## Fe8Al2Si [C2/m], (100) surface, 5.0 Å film
DFT-r2SCAN results
workfunction: 4.05 eV

## TiNiSb [No. 216], (110) face, spin-paired calculation
DFT-PBEsol results
workfunction: 4.40 eV

## In4GeS3 [No. 139], (101) face, terminated by InS over InS and InGe
DFT-r2SCAN results
workfunction: 4.32 eV

## NiPdTe [No. 62], (100) face, terminated by Te over Ni
DFT-r2SCAN results
workfunction: 4.63 eV

## Sc2GeN [No. 194], (21-30) face
DFT-PBEsol results
workfunction: 2.87 eV

## HfPd3 [P63/mmc], (10-10) surface
DFT-r2SCAN results
workfunction: 4.81 eV

## KEuCu2Te4 [P4mm], (001) surface, ending in half a plane of K over Te
r2SCAN+rVV10 results
workfunction: 2.69 eV

## YB6 [No. 221], (111) face
DFT-r2SCAN results
workfunction: 4.17 eV
experimental value: YB6 (Pm-3m): work function 2.2 eV

## Rh2NbAl [No. 123], (102) face
DFT-r2SCAN results
workfunction: 4.77 eV

## MgTiAuAg [No. 216], (110) face, film thickness 9.1 Å
GAM results
workfunction: 3.94 eV

## ZrVAl [No. 74], (001) face, terminated by Zr over 2 Al
DFT-r2SCAN results
workfunction: 3.48 eV

## Mg4AuZn3 [No. 166], (10-10) face, film thickness 6.6 Å
HSE03 results
workfunction: 3.94 eV

## Ca4AuSn3 [No. 123], (001) face, terminated by half a layer of Ca over Au
DFT-r2SCAN results
workfunction: 2.55 eV

## MgZn2-type DyOs2, (10-11) face, terminated by DyOs over Dy
DFT-r2SCAN results
workfunction: 3.00 eV

## La3Co2Ga3 [No. 12], (100) face, terminated by Ga over La
DFT-r2SCAN results
workfunction: 3.00 eV

## Zr3Au2C2 [No. 166], (0001) face
DFT-r2SCAN results
workfunction: 3.49 eV

## HfVSi [No. 129], (101) face, terminated by half a layer of Hf over Hf
DFT-r2SCAN results
workfunction: 3.43 eV

## SrGa2Sb2 [No. 166], (10-11) face, terminated by Ga over Sb
r2SCAN+rVV10 results
workfunction: 3.61 eV

## PtTa2Se6 [No. 12], nanosheet, 1L
HSE06+D3(BJ) results
remark: doubtful
workfunction: 5.14 eV

## CaInN [P4/nmm], (110) surface, 10.2 Å film
r2SCAN+D3(BJ) results
workfunction: 3.53 eV

## BaVO3 [No. 221], (111) face, terminated by BaO3 over V
DFT-r2SCAN results
workfunction: 2.92 eV

## Zr8O2N3 [No. 12], (100) face
DFT-r2SCAN results
workfunction: 4.28 eV

## Nb8Au [No. 139], (110) face, film thickness 20.5 Å
DFT-r2SCAN results
workfunction: 4.51 eV

## Pt2Ge3 [Pnma], (301) surface
DFT-r2SCAN results
workfunction: 4.68 eV

## La2Pt4ZnSi3 [No. 115], (112) face
DFT-r2SCAN results
workfunction: 3.74 eV

## Ti5CrN6 [C2/m], (010) surface, 13.3 Å film
BLYP results
remark: not the ground state
workfunction: 2.72 eV

## PtZn4 [No. 87], (110) face
DFT-r2SCAN results
workfunction: 3.56 eV

## Mg3PdAl3Ge2 [P-62m], (10-10) surface, 5.8 Å film
DFT-PBEsol results
workfunction: 4.17 eV

## Ta3AlC [Cmcm], (130) surface
DFT-PBEsol results
workfunction: 4.56 eV

## Cu2AsSe3 [No. 43], (010) face
DFT-r2SCAN results
workfunction: 5.39 eV

## HoCuSi [No. 194], (0001) face, terminated by Ho over CuSi
DFT-r2SCAN results
workfunction: 3.37 eV

## SrInN, (100) film, about 10 Å thick (on the ordered crystal's own axes), with Li for the outermost In
rev-vdW-DF2 results
workfunction: 2.57 eV